Formula; Symmetry; System; Theory; Remark; Result
amorphous O-Sr-Ti (20 at.% Sr and 20 at.% Ti, balance O); -; point defect Vac_{O}; HSE06 hybrid DFT; "this method missed its lab check; a learned potential made the glass"; standard deviation over sites of the vertical level above valence band (charge +1 to +2) 0.17 eV
zirconium gold indium carbide Zr4AuInC2; P-6m2; -; r2SCAN meta-GGA; -; density 8.21 g/cm³
Zn2Se3O8; C2/c; -; r2SCAN meta-GGA; elastically unstable; elastic constant (C46) 8.0 GPa
KNa2VO4; I-42m; (100) surface, 5.7 Å film; vdW-DF-cx; -; surface ionization energy 5.41 eV
HfSiO4; I41/amd; Al on Si's site next to Al on Si's site; PBE0; the host may rearrange around Al_Si–Al_Si(+2); binding energy (positive if they attract) (Al_Si(+1) + Al_Si(+1) → Al_Si–Al_Si(+2)) 0.90 eV
VCrIr3 intermetallic; P-1; -; r2SCAN meta-GGA; -; "states at Fermi level with spin-orbit coupling 0.69 per eV per atom; cohesive energy with spin-orbit coupling 5.81 eV/atom"
Ca2Ag12Al5 intermetallic; R-3m; -; r2SCAN meta-GGA; -; "mean Bader charge (Ca) 1.46 e; mean Bader charge (Ag) -0.59 e; mean Bader charge (Al) 0.83 e"
Fe2RhPt2; C2/m; -; r2SCAN meta-GGA; -; magnetic moment 1.61 μB per atom